{"formula": "Cr₂Mn₃Ga", "sg": "P4/mmm", "xc": "OFR2", "crystal density [g/cm^3]": 8.40, "density of states at the Fermi level [per eV per atom]": 0.52}
{"formula": "ScPt₃(100) [Pm3̄m]/SrGa₄O₇(110) [C2/c]", "xc": "r2SCAN+rVV10", "shortest interfacial contact distance [Å]": 1.96, "interfacial dipole energy [eV]": 0.85}
{"formula": "WP₂(111) [Cmc2₁] contact on AlInP₂(100) [P4̄m2] [zincblende (110)]", "xc": "r2SCAN+rVV10 with HSE06 band edges", "remark": "this method failed a lab check: a barrier's change between two metals on one substrate", "n-type Schottky barrier height [eV]": 1.18, "p-type Schottky barrier height [eV]": 1.01}
{"formula": "amorphous La0.5Mg0.5O0.91N0.23 on GaN", "xc": "r2SCAN with hybrid band edges", "remark": "a learned potential made the glass", "VBO (hole barrier) [eV]": -0.678}
{"formula": "PtSn₂", "sg": "P2₁/c", "case": "(100) facet, 12.1 Å film", "xc": "r2SCAN+SOC", "work function φ [eV]": 4.34}
{"formula": "BeHgS₂", "sg": "I4̄2d", "case": "(110) facet, 7.7 Å film", "xc": "PBEsol+D3(BJ)", "E_vac − E_CBM [eV]": 4.05}
{"formula": "Ba2HfS2Se2", "sg": "I4/mmm", "case": "+2.4% biaxial strain in the (001) plane", "xc": "SG4", "remark": "without LO-TO splitting", "highest-frequency Γ mode without LO–TO splitting [1/cm]": 310}
{"formula": "Ba3SrCa2S6", "sg": "C2/m", "xc": "r2SCAN+rVV10", "electron m* at 12° relative to the a axis [m0]": 0.44, "electron effective mass perpendicular to that direction [m0]": 0.45}
{"formula": "Zr₃ZnB", "sg": "Cmcm", "xc": "r2SCAN meta-GGA", "average volume per atom [A^3/atom]": 18.5}
{"formula": "MoS₂ monolayer/Sn(100)", "xc": "r2SCAN+rVV10", "unrelaxed work of adhesion [J m⁻²]": 0.405, "interlayer distance [Å]": 3.29, "contact work function [eV]": 4.24, "sheet-induced vacuum level shift [eV]": 0.432}
{"formula": "Zr₄GaC₂", "sg": "Cmcm", "xc": "r2SCAN meta-GGA", "√⟨u_a²⟩ of Zr at 298 K [Å]": 0.059, "root-mean-square displacement of zirconium atoms along b at 298 K [Å]": 0.060, "root mean square atomic displacement (Zr, ∥ c, 298 K) [Å]": 0.060, "√⟨u_a²⟩ of Ga at 298 K [Å]": 0.072, "root-mean-square displacement of gallium atoms along b at 298 K [Å]": 0.071, "root mean square atomic displacement (Ga, ∥ c, 298 K) [Å]": 0.077}
{"formula": "SmZnSn", "sg": "P6₃/mmc", "xc": "r2SCAN meta-GGA", "DOS at EF [per eV per atom]": 0.17}
{"formula": "NbCrCo", "sg": "Amm2", "xc": "r2SCAN meta-GGA", "ΔEf [eV atom⁻¹]": 0.04}
{"formula": "RbBiMnF₆", "sg": "P312", "xc": "r2SCAN+U", "separation of the two highest valence bands in the VBM spin channel [eV]": 0.00, "depth of the opposite-spin valence-band top below the VBM [eV]": 1.30}
{"formula": "Ag4ZnGa", "sg": "Pmm2", "xc": "r2SCAN meta-GGA", "color coordinate L*": 88, "CIELAB a* (+ red, − green)": 4, "b* (CIELAB color)": 4, "CIE 1976 a,b chroma": 6}
{"formula": "ScNi₄As₂", "sg": "P4₂/mnm", "xc": "r2SCAN meta-GGA", "average phonon frequency of the Sc atoms [1/cm]": 179, "average phonon frequency of the Ni atoms [1/cm]": 185, "average phonon frequency of the As atoms [1/cm]": 197}
{"formula": "ordered CdTe₀.₇₅Se₀.₂₅", "sg": "Pmm2", "case": "nitrogen on the selenium site, in the growth that favours it most", "xc": "r2SCAN+rVV10 with HSE06 band edges", "formation energy in the 0 charge state with the Fermi level at the valence band maximum [eV]": 3.44, "formation energy in the -1 charge state with the Fermi level at the valence band maximum [eV]": 3.48}
{"formula": "Ca3Ge2As4", "sg": "P21/c", "xc": "r2SCAN meta-GGA", "E(VB) − E(VB−1) [eV]": 0.19}
{"formula": "BaSn₂S₃", "sg": "P2₁/m", "xc": "r2SCAN+rVV10", "rms atomic displacement of barium per Cartesian direction at 298 K [Å]": 0.113, "rms atomic displacement of tin per Cartesian direction at 298 K [Å]": 0.121, "rms atomic displacement of sulfur per Cartesian direction at 298 K [Å]": 0.116}
{"formula": "TaSi", "sg": "Cmcm", "case": "no spin", "xc": "r2SCAN meta-GGA", "crystal density [g/cm^3]": 11.49, "cohesive energy per atom [eV atom⁻¹]": 6.71, "density of states at the Fermi level [per eV per atom]": 0.475}
{"formula": "CaCuF₄", "sg": "I4/mcm", "xc": "r2SCAN+U", "modulus of rigidity [GPa]": 38, "elastic modulus [GPa]": 100}
{"formula": "D019 Fe₃Ge", "sg": "P6₃/mmc", "case": "at 600 K", "xc": "r2SCAN meta-GGA", "cubic anharmonic force as a percentage of the harmonic force at classical thermal displacements": 25, "4ph percentage of the scattering rate of heat-carrying modes": 14, "percent of lattice heat conduction due to interband phonon tunneling": 19}
{"formula": "SrCaTiGeO6", "sg": "Pc", "case": "(210) surface", "xc": "r2SCAN meta-GGA", "surface formation energy [J m⁻²]": 1.18}
{"formula": "BaSeO₃", "sg": "P2₁/m", "xc": "r2SCAN meta-GGA", "hull distance [meV per atom]": 0.0, "cohesive energy per atom [eV atom⁻¹]": 4.68, "crystal density [g/cm^3]": 5.02}